Calculated properties

[r2SCAN] InW3 (Fm-3m): mass density = 16.36 g cm⁻³, mean distance to the closest neighbouring atom = 2.800 Å, length of lattice vector a = 6.467 Å, mean bond length at the W site for 8-fold coordination = 2.800 Å, mean bond length at the In site for 8-fold coordination = 2.800 Å
[r2SCAN] Ruddlesden–Popper NaLaTiO₄: mass density = 4.91 g cm⁻³, decomposition energy (negative if stable) = 2 meV per atom, cohesive energy Ec = 6.25 eV/atom
[r2SCAN+U] V2O3F4 (P1): mass density = 2.77 g cm⁻³, decomposition energy (negative if stable) = 42 meV per atom
[r2SCAN+U] Li2Ni3RuO8 (P1): mass density = 5.09 g cm⁻³
[r2SCAN+rVV10] tetragonal Ag₂BeGeTe₄ (I4̄): mass density = 5.94 g cm⁻³, decomposition energy (negative if stable) = 1 meV per atom, cohesive energy Ec = 3.20 eV/atom
[PBE] rhombohedral gadolinium aluminate (R3̄c): mass density = 7.30 g cm⁻³, decomposition energy (negative if stable) = 22 meV per atom, cohesive energy Ec = 6.53 eV/atom; vs measured: GdAlO3 (perovskite, Pnma): density = 7.4 g/cm³ (theoretical full density)
[r2SCAN] KTP-type potassium germanyl phosphate: mass density = 3.69 g cm⁻³, decomposition energy (negative if stable) = -24 meV per atom, cohesive energy Ec = 5.03 eV/atom
[r2SCAN+rVV10] RbIn4Bi3 (P4/mmm): mass density = 7.16 g cm⁻³, decomposition energy (negative if stable) = 69 meV per atom, cohesive energy Ec = 2.50 eV/atom, DOS at EF = 0.38 per eV per atom
[r2SCAN] tetragonal hafnium titanium arsenide HfTi₃As₂ (I4mm): mass density = 7.86 g cm⁻³, cohesive energy Ec = 5.31 eV/atom, DOS at EF = 0.50 per eV per atom
[r2SCAN] Mg3Pt3ZnGe3 (P3m1): mass density = 8.97 g cm⁻³, decomposition energy (negative if stable) = 29 meV per atom, cohesive energy Ec = 4.10 eV/atom, DOS at EF = 0.24 per eV per atom
[r2SCAN] hexagonal barium digermanide (P6₃mc): mass density = 5.09 g cm⁻³, decomposition energy (negative if stable) = 83 meV per atom, cohesive energy Ec = 3.81 eV/atom; vs measured: BaGe2 (orthorhombic BaSi2 type, Pnma): density = 5.14 g/cm³
[r2SCAN+rVV10] HPO3 (P212121): mass density = 2.48 g cm⁻³, cohesive energy Ec = 4.79 eV/atom; vs measured: HPO3 (amorphous): density = 2.176 g/cm³ (195 K, gas volumetry)
[r2SCAN] orthorhombic silver sulphate: mass density = 5.41 g cm⁻³, cohesive energy Ec = 3.85 eV/atom; vs measured: density = 5.45 g/cm³ (orthorhombic)
[r2SCAN+rVV10] monoclinic Zr₂IBr₃ (Pm): mass density = 5.51 g cm⁻³, cohesive energy Ec = 4.35 eV/atom
[r2SCAN] monoclinic strontium cobalt oxide Sr₄CoO₅ (P2₁/m): mass density = 5.06 g cm⁻³, cohesive energy Ec = 5.19 eV/atom
[r2SCAN] hexagonal magnesium niobium nitride MgNbN₂ (P6₃/mmc): mass density = 5.82 g cm⁻³, decomposition energy (negative if stable) = 12 meV per atom, cohesive energy Ec = 5.68 eV/atom, DOS at EF = 0.33 per eV per atom
[r2SCAN] V2W2GeC3 (P-6m2): mass density = 10.86 g cm⁻³, decomposition energy (negative if stable) = 91 meV per atom, cohesive energy Ec = 6.77 eV/atom, DOS at EF = 0.55 per eV per atom
[r2SCAN+rVV10] trigonal EuB₂O₃F₂ (P321): mass density = 5.66 g cm⁻³, cohesive energy Ec = 6.33 eV/atom
[PBE] rhombohedral intermetallic Li₅MgSnBi (R3m): mass density = 4.14 g cm⁻³, decomposition energy (negative if stable) = 9 meV per atom, cohesive energy Ec = 2.35 eV/atom, DOS at EF = 0.05 per eV per atom
[r2SCAN] monoclinic sodium copper oxide Na₄Cu₅O₁₀ (C2/m): mass density = 4.16 g cm⁻³, decomposition energy (negative if stable) = 46 meV per atom, cohesive energy Ec = 3.76 eV/atom, DOS at EF = 0.37 per eV per atom
[r2SCAN] BaAgO2 (P4/mmm): mass density = 6.87 g cm⁻³, decomposition energy (negative if stable) = -16 meV per atom, cohesive energy Ec = 4.27 eV/atom, DOS at EF = 0.15 per eV per atom
[r2SCAN+rVV10] orthorhombic sodium copper aluminum phosphide Na₂CuAlP₂ (Ibam): mass density = 3.10 g cm⁻³, decomposition energy (negative if stable) = -24 meV per atom, cohesive energy Ec = 3.44 eV/atom
[r2SCAN] rhombohedral lithium magnesium tin telluride Li₂Mg₃SnTe₂ (R3̄m): mass density = 3.81 g cm⁻³, decomposition energy (negative if stable) = 82 meV per atom
[PBE] cubic intermetallic LiTaOsAl (F4̄3m): mass density = 11.43 g cm⁻³, decomposition energy (negative if stable) = -19 meV per atom, cohesive energy Ec = 5.77 eV/atom, DOS at EF = 0.71 per eV per atom